Calculated properties

[r2SCAN meta-GGA] C1 O8 Si3 (C2, #5): conventional cell volume (Z = 2) = 276.6 Å³
[r2SCAN meta-GGA] LiCaCoF6 (P-31c): conventional cell volume = 210.2 Å³, number of atoms in the cell = 18
[r2SCAN meta-GGA] Ag2 Ce1 Cs1 F8 (I422, #97): conventional cell volume = 418.8 Å³, number of atoms in the cell = 24
[SOGGA] Hf2ZnAl (Pmmm): conventional cell volume (4 atoms) = 70.71 Å³, volume per atom = 17.68 Å³
[WC] Al2 La1 Si2 Y1 (P-3m1, #164): conventional cell volume = 126.0 Å³, number of formula units Z = 1, volume per atom = 21.00 Å³
[GGA-PBEsol] Mo1 Ta1 (R-3m, #166): conventional cell volume (hexagonal axes, Z = 12) = 392.3 Å³
[Stillinger-Weber (force field)] Cd7 S4 Se3 (R3m, #160): conventional cell volume (hexagonal axes) = 1093 Å³, number of formula units Z = 3
[r2SCAN meta-GGA] Ge2 Li1 Ni2 Y1 (Pmc2_1, #26): conventional cell volume (12 atoms) = 188.0 Å³
[r2SCAN meta-GGA] In4 Se5 (I4/m, #87): conventional cell volume = 457.9 Å³, number of formula units Z = 2
[r2SCAN meta-GGA] BaGa5 (P6/mmm): conventional cell volume (Z = 1) = 135.1 Å³
[r²SCAN+rVV10] Ga1 Ti3 (Pmmn, #59): conventional cell volume (8 atoms) = 128.8 Å³
[GGA-PBE] Al2 Cu3 Rh3 (R-3m, #166): conventional cell volume (hexagonal axes, 24 atoms) = 327.4 Å³
[vdW-DF-C09] Bi4 S5 Se1 (Pm, #6): conventional cell volume = 262.1 Å³, number of formula units Z = 1
[GGA-PBEsol] YCuBi2 (P4/nmm): conventional cell volume = 190.2 Å³, number of formula units Z = 2
[r2SCAN meta-GGA] Al1 B1 Fe1 (Cmcm, #63): conventional cell volume (Z = 4) = 120.6 Å³, volume per atom = 10.05 Å³
[GGA-PBE] zinc-blende HfC (F-43m, #216): conventional cell volume = 128.1 Å³, number of atoms in the cell = 8, volume per atom = 16.01 Å³
[HSE06 hybrid DFT] Al5 Cu2 Ta1 (I4/mmm, #139): conventional cell volume (16 atoms) = 233.6 Å³
[r²SCAN+D3(BJ)-ATM] AuSnInSe3 (Cmcm): conventional cell volume = 606.7 Å³, number of formula units Z = 4
[DFT-LDA] Al2 As3 In3 N2 (Cm, #8): conventional cell volume (20 atoms) = 385.2 Å³
[r²SCAN+rVV10] Ge1 Te4 Th1 (Cmc2_1, #36): conventional cell volume (Z = 4) = 809.3 Å³
[PET-OMAD-S (machine-learned potential)] Ag1 Au1 In2 (I4mm, #107): conventional cell volume = 168.9 Å³, number of atoms in the cell = 8
[r2SCAN meta-GGA] In4 Zr5 (I4/mmm, #139): conventional cell volume = 404.8 Å³, number of atoms in the cell = 18
[DFT-LDA] A15 V3Au (Pm-3n): conventional cell volume (Z = 2) = 109.1 Å³, volume per atom = 13.63 Å³
[r2SCAN meta-GGA] TiSi5N8 (Pm): conventional cell volume (Z = 1) = 153.2 Å³, volume per atom = 10.94 Å³